{"compound": "Si2GeO6", "space_group": "C222", "method": "rigid-ion Morse (force field)", "unit cell volume [Å³]": 268.0, "number of formula units Z": 2}
{"compound": "chalcopyrite copper aluminum sulfide", "method": "DFT (PBEsol)", "cell volume V (16 atoms) [Å³]": 289.2}
{"compound": "MoPtNi2", "space_group": "I4/mmm", "method": "DFT (r2SCAN)", "unit-cell volume (8 atoms) [Å³]": 102.9}
{"compound": "CaRh2Ge2", "space_group": "P4/nmm", "method": "DFT (r2SCAN)", "unit cell volume [Å³]": 178.1, "number of formula units Z": 2}
{"compound": "Li2TlAsO4", "space_group": "I-42m", "method": "GAM", "volume of the unit cell (16 atoms) [Å³]": 229.2}
{"compound": "Ir5Ge2Si3", "space_group": "P4/mmm", "method": "DFT (r2SCAN)", "conventional cell volume [Å³]": 137.6, "number of formula units Z": 1, "volume per atom [Å³]": 13.76}
{"compound": "Zn4GeSe5", "space_group": "I4", "method": "HSEsol", "volume of the unit cell [Å³]": 400.9, "number of atoms in the cell": 20}
{"compound": "Co3Ru3Ge2Si", "space_group": "P-62m", "method": "DFT (PBEsol)", "unit cell volume [Å³]": 112.5, "number of formula units Z": 1}
{"compound": "Co2AgCu", "space_group": "P-6m2", "method": "SevenNet-0 (machine-learned potential)", "volume of the conventional unit cell [Å³]": 52.73, "number of formula units Z": 1, "volume per atom [Å³]": 13.18}
{"compound": "Cs2TlBiBr6", "space_group": "C2/m", "method": "r2SCAN+rVV10", "conventional cell volume [Å³]": 788.8, "number of atoms in the cell": 20}
{"compound": "ZrNbN2", "space_group": "P-3m1", "method": "PET-OMat-S (machine-learned potential)", "cell volume (4 atoms) [Å³]": 47.55}
{"compound": "Fr3Y2LuS6", "space_group": "C2/m", "method": "DFT (PBEsol)", "conventional cell volume (24 atoms) [Å³]": 678.2, "volume per atom [Å³]": 28.26}
{"compound": "CuMg4O5", "space_group": "Pnnm", "method": "hybrid DFT (HSE06)", "unit cell volume [Å³]": 187.4, "number of atoms in the cell": 20}
{"compound": "C5H5BrClN", "space_group": "Pca21", "method": "rVV10", "unit cell volume (52 atoms) [Å³]": 639.9, "volume per atom [Å³]": 12.31}
{"compound": "Ca2CdSbBr3", "space_group": "P4/mmm", "method": "DFT (PBEsol)", "cell volume V (7 atoms) [Å³]": 214.5}
{"compound": "ordered HgS0.8Te0.2", "space_group": "I-4m2", "method": "DFT (PBEsol)", "unit-cell volume [Å³]": 544.1, "number of atoms in the cell": 20}
{"compound": "Nb7Co6B2C6", "space_group": "P6/m", "method": "DFT (PBE)", "cell volume (21 atoms) [Å³]": 238.8}
{"compound": "In3Ga3S3Te2Se", "space_group": "P31m", "method": "DFT (LDA)", "unit-cell volume (Z = 1) [Å³]": 313.5}
{"compound": "TiRhZn", "space_group": "P4mm", "method": "DFT (r2SCAN)", "unit cell volume (Z = 2) [Å³]": 87.01}
{"compound": "KNaH2", "space_group": "Fd-3m", "method": "r2SCAN+rVV10", "unit cell volume [Å³]": 1131, "number of formula units Z": 16}
{"compound": "Ag2CuGeS4", "space_group": "I-4", "method": "DFT (LDA)", "unit-cell volume (Z = 2) [Å³]": 313.5}
{"compound": "ordered Zr0.2Ti0.8N", "space_group": "I4/m", "method": "DFT (PBE)", "unit cell volume (20 atoms) [Å³]": 203.4}
{"compound": "Y3Ni4I", "space_group": "P-6m2", "method": "r2SCAN+rVV10", "unit cell volume (Z = 1) [Å³]": 164.7, "volume per atom [Å³]": 20.59}
{"compound": "TaCr2CN2", "space_group": "Amm2", "method": "MACE-MPA-0 (machine-learned potential)", "conventional cell volume (Z = 2) [Å³]": 109.9}
{"compound": "SrNdGaO4", "space_group": "Aem2", "method": "DFT (r2SCAN)", "cell volume V [Å³]": 364.8, "number of formula units Z": 4, "volume per atom [Å³]": 13.03}
{"compound": "LiMn5Au3", "space_group": "Amm2", "method": "DFT (r2SCAN)", "cell volume [Å³]": 561.2, "number of atoms in the cell": 36}
{"compound": "RbSc5Te4Se4", "space_group": "Cm", "method": "PET-OMat-S (machine-learned potential)", "unit-cell volume (Z = 2) [Å³]": 822.1}
{"compound": "Zr2Pd9Au", "space_group": "P4/mmm", "method": "DFT (r2SCAN)", "unit cell volume [Å³]": 190.7, "number of formula units Z": 1}
{"compound": "Fe2PI", "space_group": "R-3m", "method": "MACE-MPA-0 (machine-learned potential)", "cell volume V (hexagonal axes) [Å³]": 208.7, "number of atoms in the cell": 12}
{"compound": "Hf4PtCu", "space_group": "P4/mmm", "method": "r2SCAN-L", "volume of the unit cell [Å³]": 114.4, "number of formula units Z": 1}
{"compound": "ZrV5C6", "space_group": "C2/m", "method": "DFT (r2SCAN)", "cell volume V (Z = 2) [Å³]": 230.2, "volume per atom [Å³]": 9.590}
{"compound": "ZnSnF4", "space_group": "P-1", "method": "r2SCAN+rVV10", "conventional cell volume (12 atoms) [Å³]": 157.9}